crystal	space group	functional	result
CsCeS$_{2}$	R$\bar{3}$m, #166	r²SCAN	cell volume V (hexagonal axes, 12 atoms) 385.6 Å³
bcc Fe	-	PBEsol	cell volume V 21.66 Å³; number of atoms in the cell 2
B2 LaHg	-	r²SCAN	cell volume V (Z = 1) 59.33 Å³
KB3C2N2	P-6	r2SCAN+rVV10	cell volume V 413.1 Å³; number of formula units Z 4; volume per atom 12.91 Å³
ScAsSb	P4/nmm, #129	HSE12s+SOC	cell volume V 136.1 Å³; number of atoms in the cell 6
K2PtSbAs	P21	r²SCAN	cell volume V (10 atoms) 257.9 Å³
MgNbN$_{2}$	P6$_{3}$/mmc, #194	r²SCAN	cell volume V 82.88 Å³; number of atoms in the cell 8; volume per atom 10.36 Å³
Sn$_{3}$SSe$_{2}$	Fmmm, #69	PET-MAD-S 1.6 (machine-learned potential)	cell volume V (24 atoms) 636.8 Å³
lawrencite (FeCl$_{2}$)	R$\bar{3}$m, #166	r2SCAN+U+rVV10	cell volume V (hexagonal axes, Z = 3) 194.5 Å³
BaSrBi10	C2/m	PBEsol	cell volume V 785.9 Å³; number of formula units Z 2
Li$_{2}$Pd$_{2}$In	R$\bar{3}$m, #166	r2SCAN+rVV10	cell volume V (hexagonal axes) 231.4 Å³; number of formula units Z 3
Rh$_{3}$NiGa$_{2}$	P$\bar{3}$m1, #164	r²SCAN	cell volume V (6 atoms) 79.07 Å³